Calculated properties

Calculations on Fe2PtCo2Ni2 (C2/m) with MACE-MPA-0 (machine-learned potential) yield a unit-cell volume (14 atoms) of 168.9 Å³.

Calculations on orthorhombic NiPtGeSi (Pmc21, no. 26) with hybrid DFT (HSE06) yield a cell volume V of 112.6 Å³ and a number of atoms in the cell of 8.

With SevenNet-0 (machine-learned potential), we obtain for trigonal Al3NiPt (P3m1, no. 156) a conventional cell volume of 75.63 Å³ and a number of formula units Z of 1.

With DFT (r2SCAN), we obtain for Ruddlesden-Popper barium orthostannate a volume of the conventional unit cell of 230.6 Å³, a number of formula units Z of 2 and a volume per atom of 16.47 Å³.